Calculations on Ag2Au2Zn5 intermetallic (C2/m, #12) with r²SCAN yield a unit cell volume of 285.5 Å³ and a number of atoms in the cell of 18.
With PBE, we obtain for NaBe2BO3F2 (R32, #155) a volume of the conventional unit cell (hexagonal axes) of 300.6 Å³, a number of atoms in the cell of 27 and a volume per atom of 11.13 Å³.
With HSE06, we obtain for PdCu2Sn4 intermetallic (R-3m, #166) a cell volume (hexagonal axes, 21 atoms) of 431.9 Å³.
With PET-MAD-S 1.6+D3(BJ) (machine-learned potential), we obtain for Ba4SbTe2I (I4/mmm, #139) a unit cell volume of 696.2 Å³ and a number of atoms in the cell of 16.
Calculations on Sn4Si3Ge (P3m1, #156) with PET-OMAD-S (machine-learned potential) yield a volume of the conventional unit cell of 217.8 Å³ and a number of atoms in the cell of 8.
Calculations on silver copper indium sulfide (AgCuIn2S4) (I-4, #82) with MACE-MPA-0 (machine-learned potential) yield a unit cell volume of 377.1 Å³ and a number of formula units Z of 2.
With HSE06, we obtain for Ti5Ni4CuGaGe4 (R3m, #160) a cell volume (hexagonal axes) of 669.1 Å³, a number of atoms in the cell of 45 and a volume per atom of 14.87 Å³.
Calculations on Zn5S2Te3 (I-4m2) with Stillinger-Weber (force field) yield a unit cell volume of 497.1 Å³ and a number of atoms in the cell of 20.
With r2SCAN+rVV10, we obtain for copper cadmium gallium telluride (CuCd2GaTe4) (I-4, #82) a cell volume V (16 atoms) of 488.0 Å³ and a volume per atom of 30.50 Å³.
Calculations on TaRuIrCo intermetallic (Pmmm, #47) with PBEsol yield a volume of the conventional unit cell (4 atoms) of 54.36 Å³.
With r²SCAN, we obtain for La2Cu2Ag (Immm) a unit cell volume of 224.0 Å³ and a number of atoms in the cell of 10.
With r²SCAN, we obtain for LaPb (Pmmm) a cell volume V of 63.60 Å³, a number of formula units Z of 1 and a volume per atom of 31.80 Å³.